DFT results

According to r2SCAN, Y5NiIn2 (Pbam) has a magnitude of the In quadrupole coupling constant of 229 MHz and a highest ν_NQR(In) of 38.2 MHz.
At the r2SCAN level, cubic Co7Sn (Fm-3m) (remark: doubtful: it includes the strain energy of another functional's geometry) shows a ΔEf of 0.15 eV/atom.